Computed values

triclinic Ag4In4TeSe7 (P1); DFT-r2SCAN; cell volume V 463.4 Å³; number of formula units Z 1; volume per atom 28.96 Å³
tetragonal Sr2TaPt7P3 (I-4m2); DFT-r2SCAN; conventional cell volume 461.8 Å³; number of atoms in the cell 26